r2SCAN with HSE06 band edges predicts that a native H interstitial in monosodium phosphoramidate in P6_3 (in equilibrium with the phases into which the crystal would decompose) has a defect formation energy ΔH_D,q (q = +1, E_F = E_V) of -2.12 eV, a defect formation energy ΔH_D,q (q = 0, E_F = E_V) of 2.78 eV and a defect formation energy ΔH_D,q (q = -1, E_F = E_V) of 6.09 eV.
r²SCAN gives Eu2F8Rb in C2/m a Bader partial charge averaged over Rb sites of 0.93 e, a Bader partial charge averaged over Eu sites of 2.44 e and a Bader partial charge averaged over F sites of -0.73 e.
MACE-MPA-0 (machine-learned potential) predicts that AuBa6Ni in P-31c has an average volume per atom of 51.0 Å³ per atom.
r²SCAN predicts that the (10-11) surface of Al2Ti3 in R-3m has a vacuum work function of 4.08 eV.
r2SCAN+U gives Li2Mn2NiO6 in Cmce an average QTAIM atomic volume of Li of 3.2 Å³, an average QTAIM atomic volume of Ni of 8.7 Å³, an average QTAIM atomic volume of Mn of 6.6 Å³ and an average QTAIM atomic volume of O of 13.3 Å³.
r2SCAN+rVV10 gives K3NpS6Sn2 in C2/m a DOS-weighted average of E − E_F over occupied Sn 5s states of -5.44 eV, an occupation n_5p per Sn atom of 1.7, an occupation n_3p per S atom of 4.7 and a DOS-weighted average of E − E_F over occupied S 3p states of -2.74 eV.
r²SCAN predicts that Ga2O6SnSr in R-3 (at 300 K) has a cubic-to-harmonic force ratio in percent at classical thermal displacements of 14, a % of heat-carrying phonon scattering from 4ph processes of 4 and a percentage contribution of tunneling to thermal conductivity of 5.
r²SCAN gives YMg14Co in Pm a total magnetic moment per atom of 0.00 μB per atom.
HISS predicts that KLi2SbS4 in I-42m (+1.5% shear strain between [110] and [001]) has a calculated smallest direct gap of 3.780 eV.
HSE predicts that CsRb2NpO5 in Immm has a calculated min. direct gap of 3.13 eV, a bandgap calculated with spin–orbit coupling (SOC) of 2.55 eV and a calculated direct gap E_g,dir with spin-orbit coupling included of 2.70 eV.
r2SCAN+rVV10 predicts that a Fm-3m NaCl(100)/F-43m AlAs(110) stack, coincidence cell 2 has a work of separation (WoS) of 0.370 J m⁻², a d_min (film–substrate) of 2.40 Å and a dipole-induced potential shift at the interface of -1.66 eV.
r2SCAN+rVV10 shifted to the HSE06 gap gives CrSBr in Pmmn a refractive index along the a axis at 589 nm of 2.84, a b-axis refractive index at 589 nm of 3.70 and an index of refraction for c-polarized light (589 nm) of 2.58.
r²SCAN predicts that Nb in P-1 has a Bader partial charge averaged over Nb sites of 0.00 e.
PET-MAD-S 1.6+D3(BJ) (machine-learned potential) gives MgPb2I6 in C2/m a lowest optical-branch frequency at the BZ center (negative for an imaginary mode) of 17.96 cm-1.
r²SCAN gives Co6NiRh in Amm2 an average QTAIM atomic volume of Co of 10.7 Å³, an average QTAIM atomic volume of Ni of 11.0 Å³ and an average QTAIM atomic volume of Rh of 14.9 Å³.
r2SCAN+rVV10 gives RbTe2Y in P6_3/mmc an elastic stiffness constant C11 of 55.5 GPa, an elastic stiffness constant C12 of 20.6 GPa, an elastic stiffness constant C13 of 19.4 GPa, an elastic stiffness constant C33 of 54.4 GPa and an elastic stiffness constant C44 of 20.9 GPa.
r2SCAN+D3(BJ) predicts that IrClBr3 in Cc has a crystal density of 5.893 g/cm^3, a mean nearest-neighbour distance of 2.389 Å, a unit-cell edge length a of 7.199 Å, a lattice parameter b of 14.15 Å, a c lattice constant of 6.293 Å and a β (conventional cell) of 124.7 deg.
HSE gives K2NpS6U2 in C2/m a calculated bandgap of 0.42 eV.
GGA-PBEsol predicts that As2Ba3Sb in P-62m (remark: without LO-TO splitting) has a maximum zone-center phonon frequency (no LO-TO splitting) of 198 cm-1.
r2SCAN+rVV10 predicts that As3Sb4Se in Pm has a calculated bandgap of 0.00 eV.
r²SCAN predicts that HfTiZr14 in Amm2 has a plasma frequency of 2.04 eV, a Fermi velocity v_F (rms) of 1.81 ×10⁵ m/s, a ρ_0λ product of 23.7 ×10⁻¹⁶ Ω m², a lowest Drude plasma frequency of 1.87 eV, a largest principal plasma frequency of 2.18 eV and a resistivity–mean free path product along the best axis of 19.3 ×10⁻¹⁶ Ω m².
r²SCAN gives C2Cr2Sc in Fddd a volume-specific absorption cross-section σ_abs/V of a small sphere in H₂O (400–700 nm) of 16 μm²/μm³ and a volume-specific absorption cross-section σ_abs/V of a small sphere in H₂O (700–1350 nm) of 5.7 μm²/μm³.
r2SCAN+rVV10 predicts that a Pnma Mg2SiO4(101)/R-3m B6As(0001) stack, coincidence cell 2 has a work of separation (WoS) of 2.42 J m⁻², a d_min (film–substrate) of 1.48 Å and a dipole-induced potential shift at the interface of -3.11 eV.
r2SCAN+U gives La2ZnNiO6 in R-3 a r.m.s. amplitude of thermal vibration of La along the c-axis at T = 298 K of 0.072 Å, a 298 K rms displacement ⟨u_⊥c²⟩^(1/2) of lanthanum atoms of 0.074 Å, a r.m.s. amplitude of thermal vibration of Zn along the c-axis at T = 298 K of 0.067 Å, a 298 K rms displacement ⟨u_⊥c²⟩^(1/2) of zinc atoms of 0.067 Å, a r.m.s. amplitude of thermal vibration of Ni along the c-axis at T = 298 K of 0.054 Å and a 298 K rms displacement ⟨u_⊥c²⟩^(1/2) of nickel atoms of 0.054 Å.